DFT results

[r2SCAN+U shifted to the HSE06 gap] CoAm2(SO4)2(TeO3)2 (P-1, no. 2): refractive index n for 589 nm light polarised at 37° to the c axis = 1.77, refractive index n for 589 nm light polarised at 56° to the c axis = 1.83, refractive index at 589 nm in a direction 23° from the a axis = 1.85
[r2SCAN+rVV10] Bi2AsP (R3m, no. 160): Bi–P nearest-neighbor distance = 2.71 Å, Bi–As nearest-neighbor distance = 2.78 Å
[r2SCAN meta-GGA] Fe5GaP (P4/mmm, no. 123): gallium electric field gradient (Vzz) = 0.21 ×10²¹ V/m², Ga quadrupolar asymmetry parameter ηQ = 0.00, unsigned quadrupole coupling constant (QCC) of Ga = 0.879 MHz, max. NQR freq. (Ga) = 0.440 MHz, phosphorus electric field gradient (Vzz) = 2.94 ×10²¹ V/m², P quadrupolar asymmetry parameter ηQ = 0.00
[DFT (PBEsol)] IrAl2Si2 (C2/m, no. 12): Δω = ω(compressed) − ω0 of the highest Raman-active mode at 1% linear compression = 22.9 cm⁻¹
[HSE06 hybrid DFT] Al3N2As (Cmc21): mh* (harmonic average over directions) = 0.867 m_e
[HSE06 hybrid DFT] Li2CePN (I4/mcm, no. 140): calculated Eg (direct) = 0.82 eV, calculated SOC-corrected band gap = 0.75 eV
[HSE06+D3] HgO (P3221, no. 154), under biaxial strain of -1.5% in the (10-10) plane: calculated minimum direct band gap = 2.743 eV, strain energy Es = 1.694 meV/atom, average of the two in-plane principal stresses (tension taken as positive) = -0.881 GPa
[r2SCAN+D3(BJ)] α-As2Te3, under biaxial strain of -2% in the (001) plane: minimum optical phonon frequency ω_min at the Γ point (imaginary modes negative) = 37.28 cm⁻¹
[HSE06 hybrid DFT] InGaZnO4 (P2/m, no. 10), Hf–vacancy complex (Hf_{In}–V_{Ga}), alloy with ordered site occupancy (remark: Hf_In–v_Ga(+3) can rearrange into a lower defect; the host may rearrange around Hf_In–v_Ga(+3); Hf_In–v_Ga can rearrange into a lower defect; the host may rearrange around v_Ga(0); v_Ga can rearrange into a lower defect): pairing energy (isolated defects minus complex) for p-type limit, EF = Ev = 1.27 eV
[r2SCAN+rVV10] C9H10N4O2S (P-1): me* at 4° from [1−11] = 4.0 m_e, me* at 5° from [1−1−1] = 20 m_e, me* at 20° from [11−1] = 34 m_e
[r2SCAN meta-GGA] LaMn2Si2B (P4/mmm, no. 123), (001)-oriented surface, terminated by Si over Mn2B: vacuum work function = 4.7 eV
[HSE06 + SOC] PbCdO3 (Pnma, no. 62), conduction electrons: peak thermoelectric power factor per relaxation time at room temperature = 1.5 ×10¹⁰ W/(m K² s), peak thermoelectric power factor per relaxation time at 600 K = 4.3 ×10¹⁰ W/(m K² s), peak thermoelectric power factor per relaxation time at 900 K = 7.7 ×10¹⁰ W/(m K² s)